{"formula": "monoclinic zinc diarsenide", "case": "substitutional S on the As site, site 4e at 0.07 0.74 0.89, in the growth that favours it most", "xc": "r2SCAN with HSE06 band edges", "formation energy at the VBM for charge state +1 [eV]": 1.09, "formation energy at the VBM for charge state -1 [eV]": 2.43}
{"formula": "Sn2O3 (tin sesquioxide)", "case": "nanosheet", "xc": "WC", "E_vac − E_CBM [eV]": 3.34}
{"formula": "Li8 O8 Pb1 Sn1", "sg": "Amm2", "xc": "G0W0+BSE", "lowest direct exciton binding energy [eV]": 1.139, "lowest bright exciton energy [eV]": 3.679, "589 nm refractive index with excitonic contributions included": 1.845}
{"formula": "(001) Ge1 Ti1 Zn2 surface", "sg": "P4/mmm", "xc": "PBEsol", "E_surf [J/m^2]": 1.24}
{"formula": "monolayer InSe/Ca2N interface", "xc": "r2SCAN+rVV10 with HSE06 band edges", "remark": "the sheet didn't stay whole; this method failed a lab check: a barrier's change between two contacts, against spectra", "n-type Schottky barrier height [eV]": 0.348, "p-type Schottky barrier height [eV]": 2.06}
{"formula": "(31-1) C3 Ta2 V2 surface", "sg": "C2/m", "case": "V-terminated, with Ta2C3 beneath", "xc": "r2SCAN", "E_surf [J/m^2]": 2.09}
{"formula": "AgInTe2", "sg": "I-42d", "xc": "r2SCAN+rVV10 with the gap of HSE06, with independent particles", "thin-film extinction coefficient (k) at λ = 248 nm": 2.06, "n_film(248 nm)": 2.75}
{"formula": "N6 Y1 Zr5", "sg": "C2/m", "xc": "r2SCAN", "4d-projected local density of states at the Fermi level per eV per yttrium atom": 0.25, "4d-projected local density of states at the Fermi level per eV per zirconium atom": 0.54, "2p-projected local density of states at the Fermi level per eV per nitrogen atom": 0.10}
{"formula": "MgCrO4", "sg": "Cmcm", "xc": "r2SCAN shifted to the HSE06 gap", "refractive index n (λ → ∞)": 2.09, "electronic dielectric constant": 4.36, "589 nm refractive index": 2.18, "double refraction at long wavelengths": 0.026, "Δn at 589 nm": 0.026, "Vd": 16}
{"formula": "As1 Nb1 Ti1", "sg": "P4/nmm", "xc": "SCAN+rVV10", "electronic DOS in a window of about ±0.2 eV centered on the Fermi energy [states/eV per atom]": 0.614}
{"formula": "Na1 O4 Si1 Sm1", "sg": "Pnma", "xc": "r2SCAN", "electron effective mass mn* (density of states) [mₑ]": 0.53, "conduction-band effective DOS at 300 K [per cm³]": 9.8e+18, "energy distance from the lowest conduction band to the next [eV]": 0.83, "effective mass of a hole (m*h) [mₑ]": 3.2, "effective hole mass for density of states calculations [mₑ]": 6.4, "effective valence band density of states (300 K) [per cm³]": 4.1e+20}
{"formula": "Cu1 O6 Sn2 Zn1", "sg": "R3", "xc": "HSE06", "magnetic moment [Bohr magnetons per atom]": 0.10}
{"formula": "Co2As (dicobalt arsenide)", "sg": "P-62m", "xc": "r2SCAN", "logarithmic volume derivative of the magnetic moment": 1.65, "B [GPa]": 164}
{"formula": "La2 Ni4 Sb3 Sn1", "sg": "P-4m2", "xc": "r2SCAN", "spectral reflectance R(λ) at 450 nm [%]": 39, "spectral reflectance R(λ) at 550 nm [%]": 46, "spectral reflectance R(λ) at 633 nm [%]": 48, "spectral reflectance R(λ) at 650 nm [%]": 49}
{"formula": "ScU3O10", "sg": "P-1", "xc": "HSE06", "largest unsigned sphere-projected magnetic moment among uranium sites [Bohr magnetons]": 0.85}
{"formula": "Rh1 Y6 Zn5", "sg": "Cmmm", "xc": "r2SCAN", "CIELAB lightness": 73, "a* value": 1, "color parameter b*": 0.00, "C* (CIELAB color)": 1}
{"formula": "Co1 Ga1 Os1 Ti1", "sg": "F-43m", "xc": "r2SCAN", "ΔEf [eV/atom]": -0.48}
{"formula": "Al1 In2 Y2", "sg": "P4/mbm", "xc": "r2SCAN", "Vzz at the Y nucleus [×10²¹ V/m²]": -5.81, "quadrupole asymmetry parameter for yttrium": 0.53, "Vzz at the In nucleus [×10²¹ V/m²]": -13.6, "quadrupole asymmetry parameter for indium": 0.43, "absolute value of eQV_zz/h at the indium nucleus [MHz]": 254, "highest ν_NQR(In) [MHz]": 41.8}
{"formula": "Cu2 Ga2 S3 Te1", "sg": "C2", "case": "Cu monovacancy", "xc": "HSE06", "trap level Et − Ev (0/1−) [eV]": 0.05, "trap depth Ec − Et (0/1−) [eV]": 1.72}
{"formula": "Rb2ReBr5Cl", "sg": "I4mm", "xc": "r2SCAN+rVV10", "magnetic moment [Bohr magnetons per atom]": 0.00}
{"formula": "Ag1 Ga1 O4 Zn2", "sg": "Ama2", "xc": "r2SCAN+rVV10", "remark": "doubtful: it includes the strain energy of another functional's geometry", "energy relative to the I-42m ordering [meV atom⁻¹]": 46.80}
{"formula": "monoclinic ZrO2", "sg": "P21/c", "case": "C on O's site next to interstitial F", "xc": "HSE06", "remark": "C_O–F_i(+2) can rearrange into a lower defect; C_O–F_i can rearrange into a lower defect", "metastable trap level Et − Ev (2+/1+) [eV]": 3.26, "metastable trap depth Ec − Et (2+/1+) [eV]": 1.94}
{"formula": "Cl1 Cs1 Se2 Th1", "sg": "P21/m", "xc": "r2SCAN+rVV10", "effective mass of holes in the c direction [mₑ]": 0.89, "hole mass along the b-axis [mₑ]": 2.5}
{"formula": "Ca4 Ni1 O6", "sg": "R-3c", "case": "electrons as charge carriers", "xc": "r2SCAN+U+SOC", "Seebeck coefficient at 600 K and a carrier concentration of 1e+18 cm⁻³ [uV/K]": -793, "Seebeck coefficient at 600 K and a carrier concentration of 1e+19 cm⁻³ [uV/K]": -595, "Seebeck coefficient at 600 K and a carrier concentration of 1e+20 cm⁻³ [uV/K]": -398, "Seebeck coefficient at 600 K and a carrier concentration of 1e+21 cm⁻³ [uV/K]": -206}
{"formula": "Ge2 Ni2 Pd1 Rh1", "sg": "P4mm", "case": "+1.5% uniaxial strain along [100], other dimensions held", "xc": "OFR2", "computed band gap Eg [eV]": 0.00}
{"formula": "Ca3Au9Sb2", "sg": "Immm", "xc": "r2SCAN", "mean Ca Bader volume [Å3]": 14.1, "mean Au Bader volume [Å3]": 24.4, "mean Sb Bader volume [Å3]": 23.1}
{"formula": "Cs2BeF4 (cesium tetrafluoroberyllate)", "sg": "Pnma", "case": "valence-band holes", "xc": "r2SCAN+SOC", "remark": "The holes are so heavy that they may hop rather than move in bands, which the calculation assumes", "peak relaxation-time-normalized power factor at 300 K [×10¹⁰ W/(m K² s)]": 5.7, "peak relaxation-time-normalized power factor at 600 K [×10¹⁰ W/(m K² s)]": 4.6, "peak relaxation-time-normalized power factor at 900 K [×10¹⁰ W/(m K² s)]": 3.8}
{"formula": "Ni6 Pd1 Pt5", "sg": "Immm", "xc": "r2SCAN", "mean Ni Bader volume [Å3]": 10.0, "mean Pd Bader volume [Å3]": 14.5, "mean Pt Bader volume [Å3]": 16.5}
{"formula": "H1 O6 P2 Rb1", "sg": "C2/c", "xc": "r2SCAN shifted to the HSE06 gap", "refractive index (589 nm, 19° from c)": 1.50, "nb(589 nm)": 1.51, "refractive index at 589 nm for light polarized at 34° to a": 1.57}
{"formula": "Ca2Sc4As3O2", "sg": "I4/mmm", "xc": "r2SCAN", "σ_abs/V for a small spherical nanoparticle in water at λ = 400–700 nm [μm²/μm³]": 9.7, "σ_abs/V for a small spherical nanoparticle in water at λ = 700–1350 nm [μm²/μm³]": 12}
{"formula": "Y6Ge2SbS3", "sg": "C2/m", "xc": "r2SCAN", "ρλ product along the least favorable axis [×10⁻¹⁶ Ω m²]": 48.3}
{"formula": "LaYGaAl", "sg": "F-43m", "xc": "r2SCAN", "electron occupation of the 4s subshell per gallium atom": 1.2, "centroid of the occupied Ga 4s PDOS (EF = 0) [eV]": -6.14, "electron occupation of the 4p subshell per gallium atom": 2.0, "centroid of the occupied Ga 4p PDOS (EF = 0) [eV]": -1.83, "electron occupation of the 3p subshell per aluminum atom": 2.0, "centroid of the occupied Al 3p PDOS (EF = 0) [eV]": -1.71}